Computed values

- UCoH6 [R-3m, no. 166]: DFT (r2SCAN) volume per atom 7.8 Å^3/atom
- Ca4Rh2Zn3 [C2/m, no. 12]: DFT (r2SCAN) mean Ca Bader volume 17.9 Å³, mean Rh Bader volume 29.7 Å³, mean Zn Bader volume 26.2 Å³
- MnRhO4 [P21/c]: r2SCAN+U magnetic polarization J 0.39 T, spin polarisation P(E_F) 99 %
- Ti4NiBe3 [Im-3m, no. 229]: DFT (r2SCAN) site magnetic moment (max.) 0.81 μB, magnetic polarization J 0.25 T, abs((N_↑ − N_↓)/(N_↑ + N_↓)) at E_F 36 %, magnetic energy difference ΔE = E_other − E_FM (lowest-energy other order) 61 meV per magnetic atom